Q: What does r2SCAN+rVV10 shifted to the HSE06 gap give for RbAgH2Cl4 [I222, No. 23]?
A: The E_onset (direct absorption, α = 1/μm) is 5.37 eV, the computed onset–gap separation (E_onset − E_gap) is 0.57 eV, the E_onset (direct absorption, α = 10/μm) is 6.18 eV, the direct optical absorption coefficient α at λ = 589 nm is 0.00 per μm and the theoretical maximum power conversion efficiency of a 0.5 μm thick solar cell from direct absorption is 0.0 %.

Q: What does vdW-DF-C09 give for CTe2 [Cmce] (at 1.5 GPa) (remark: without LO-TO splitting)?
A: The top zone-centre optical mode is 967 1/cm.

Task: estimate the r2SCAN+D3(BJ) result for Nb2GeSe2 [R-3m, No. 166] (-3.6% [1-100] uniaxial strain).
Answer: E_strained − E_unstrained 8.991 meV per atom and uniaxial tensile stress (negative in compression) -4.057 GPa

Task: estimate the HSEsol result for tetragonal Na3PS4 [P-421c, No. 114].
Answer: formation enthalpy -1.00 eV per atom

Task: estimate the DFT-HSE06 result for Ga vacancy in BiGaIr2S6 [P21/m].
Answer: E(0/−1) - E_VBM 0.22 eV, E_CBM - E(0/−1) 1.42 eV, E(−1/−2) - E_VBM 0.80 eV, E_CBM - E(−1/−2) 0.85 eV, E(−2/−3) - E_VBM 1.10 eV and E_CBM - E(−2/−3) 0.54 eV

Task: estimate the DFT-HSE06 result for Rh3In [P63/mmc, No. 194].
Answer: computed energy gap 0.00 eV

Q: What does DFT-r2SCAN give for ScRuGe [Pnma]?
A: The ⟨ε_2^inter⟩ (800–2500 nm) is 25.

Task: estimate the DFT-r2SCAN result for PtAg14Au [Amm2].
Answer: formation enthalpy -0.02 eV per atom

Task: estimate the optPBE-vdW result for Co6GaAl5 [Cmmm] (+1% biaxial strain in the (001) plane, other dimensions held).
Answer: electronic density of states near the Fermi level (within about 0.4 eV) 0.534 states/eV per atom

Q: What does DFT-HSE06 give for TlF [Pm-3m]?
A: The computed minimum vertical gap between the valence and conduction bands is 2.72 eV.

Q: What does r2SCAN+rVV10 give for Hf2ZrTiSe8 [P3m1]?
A: The computed maximum gap around the Fermi energy is 0.293 eV and the computed energy separation between the highest filled and lowest empty states is 0.293 eV.

Q: What does r2SCAN+rVV10 give for Mg5Te4S [I-4m2, No. 119]?
A: The shear modulus G is 14.0 GPa, the Young's modulus E is 37.7 GPa, the Poisson ratio is 0.35, the ρ_calc is 3.57 g/cm³, the bulk modulus B is 41.6 GPa and the elastic anisotropy index Aᵁ is 1.1.

Q: What does a dielectric-dependent hybrid + spin-orbit coupling give for the interface of β-Al0.25In0.25Ga1.5O3 with β-Ga1.25Al0.75O3 grown on β-Ga2O3(−201) (remark: this method failed a lab check: barrier for holes)?
A: The band offset VBM(β-Al0.25In0.25Ga1.5O3) − VBM(β-Ga1.25Al0.75O3) is 0.223 eV.

Q: What does DFT-r2SCAN give for Zr2MoGe6 [C222]?
A: The absolute value of eQV_zz/h at the molybdenum nucleus is 1.91 MHz and the highest Mo NQR frequency is 0.560 MHz.

Task: estimate the DFT-r2SCAN result for YScO3 [P63cm, No. 185].
Answer: ρ_calc 4.52 g/cm³, energy relative to the most stable decomposition products 24 meV per atom and atomization energy per atom 7.18 eV per atom
Experiment gives YScO3 (perovskite, Pnma) a density of 4.931 g/cm³ (from unit-cell volume).

Q: What does DFT-r2SCAN give for NiSi [Fm-3m, No. 225]?
A: The ρ_calc is 5.533 g/cm³, the ⟨d_NN⟩ is 2.353 angstrom, the lattice parameter a is 4.705 angstrom and the shortest Ni nearest-neighbor distance is 2.353 angstrom.
In the lab, NiSi (Pnma) shows a density of 5.92 g/cm³.